[SevenNet-l3i5 (machine-learned potential)] In2Al3As3P2 (R3m), -1% biaxial strain in the (0001) plane: ΔE vs. the undeformed cell = 1.993 meV/atom, avg. in-plane stress (+ = tension) = -1.297 GPa
[PBEsol+D3(BJ)] HgTe (P3221), +3.6% shear strain between [11-20] and [0001]: ΔE vs. the undeformed cell = 2.821 meV/atom, τ = 0.895 GPa
[LDA] monoclinic tin oxide Sn₃O₄ (P2₁/c, No. 14), under biaxial strain of +3.6% in the (100) plane: ΔE vs. the undeformed cell = 19.11 meV/atom, avg. in-plane stress (+ = tension) = 5.143 GPa
[MACE-MPA-0 (machine-learned potential)] Co7Ni5 (Pmm2), +3% uniaxial strain along [001]: ΔE vs. the undeformed cell = 6.302 meV/atom, σ_uniaxial (tensile > 0) = 6.309 GPa
[SevenNet-l3i5 (machine-learned potential)] Sc6O (P-31m), -4.5% uniaxial strain along [0001]: ΔE vs. the undeformed cell = 15.01 meV/atom, σ_uniaxial (tensile > 0) = -5.130 GPa
[r²SCAN] monoclinic TiSi₂O₆ (C2, No. 5), [001]–[010] shear strain: +5.4%: ΔE vs. the undeformed cell = 3.069 meV/atom, τ = 1.313 GPa
[GGA-PBEsol] huanzalaite (MgWO₄), +2% equibiaxial strain in (001), other strain components zero: ΔE vs. the undeformed cell = 8.069 meV/atom, avg. in-plane stress (+ = tension) = 5.565 GPa
[PET-OMat-S (machine-learned potential)] monoclinic Cs₂WO₂S₂ (C2/c, No. 15), under biaxial strain of -2.25% in the (001) plane: ΔE vs. the undeformed cell = 1.821 meV/atom, avg. in-plane stress (+ = tension) = -0.406 GPa
[GGA-PBEsol] tetragonal Cu₃Sc₃SiSe₈ (P-4, No. 81), -3.6% equibiaxial strain in (001), other strain components zero: ΔE vs. the undeformed cell = 20.85 meV/atom, avg. in-plane stress (+ = tension) = -4.187 GPa
[MACE-MPA-0+D3(BJ) (machine-learned potential)] orthorhombic barium tin oxide Ba₃Sn₂O₇ (Cmmm, No. 65), under biaxial strain of -1% in the (001) plane: ΔE vs. the undeformed cell = 1.917 meV/atom, avg. in-plane stress (+ = tension) = -2.023 GPa
[Stillinger-Weber (force field)] monoclinic Zn₅Se₃STe (Cm, No. 8), under biaxial strain of +2% in the (001) plane: ΔE vs. the undeformed cell = 6.626 meV/atom, avg. in-plane stress (+ = tension) = 2.230 GPa
[GGA-PBEsol] greenockite (CdS), +1% [1-100] uniaxial strain: ΔE vs. the undeformed cell = 0.374 meV/atom, σ_uniaxial (tensile > 0) = 0.499 GPa
[PBEsol+D3] triclinic MgGa₂SSe₃ (P1, No. 1), +2% [001] uniaxial strain: ΔE vs. the undeformed cell = 1.609 meV/atom, σ_uniaxial (tensile > 0) = 1.098 GPa
[GGA-PBEsol] Ge5SnS5Se (P3m1), -3% biaxial strain in the (10-10) plane (remark: doubtful: the cells may differ in a second way, such as a distortion that only some of them made, so their differences needn't come from the stated change): ΔE vs. the undeformed cell = 6.920 meV/atom, avg. in-plane stress (+ = tension) = -2.599 GPa
[CHGNet 0.3.0+D3(BJ) (machine-learned potential)] tetragonal Cs₂SeI₄ (I4/mmm, No. 139), +2.4% equibiaxial strain in (001), other strain components zero: ΔE vs. the undeformed cell = 2.781 meV/atom, avg. in-plane stress (+ = tension) = 0.371 GPa
[PET-OMat-S (machine-learned potential)] orthorhombic Co-Rh-Cu-Al compound CoRh₃Cu₄Al₈ (Imm2, No. 44), under biaxial strain of +0.75% in the (001) plane: ΔE vs. the undeformed cell = 1.484 meV/atom, avg. in-plane stress (+ = tension) = 2.357 GPa